First-principles data

orthorhombic CuPd$_{14}$Ni in Amm2, No. 38 by r2SCAN + spin-orbit coupling -> orbital moment of Cu for c-axis magnetisation 0.003 Bohr magnetons, Cu orbital magnetic moment (spin quantization axis along b) 0.004 Bohr magnetons
cubic GaNiCoZr in F$\bar{4}$3m, No. 216 by r2SCAN + spin-orbit coupling -> zirconium orbital moment m$_{orb}$ for S ∥ a -0.005 Bohr magnetons, cobalt orbital moment m$_{orb}$ for S ∥ a 0.048 Bohr magnetons, nickel orbital moment m$_{orb}$ for S ∥ a 0.031 Bohr magnetons
rhombohedral Ru$_{4}$MnVSi$_{2}$ in R$\bar{3}$m, No. 166 by r2SCAN + spin-orbit coupling -> orbital moment of V for c-axis magnetisation -0.008 Bohr magnetons, vanadium orbital moment m$_{orb}$ for S ∥ a -0.008 Bohr magnetons
monoclinic NbMnMg$_{2}$N$_{4}$ in P2/m, No. 10 by r2SCAN + spin-orbit coupling -> Nb orbital magnetic moment (spin quantization axis along b) -0.002 Bohr magnetons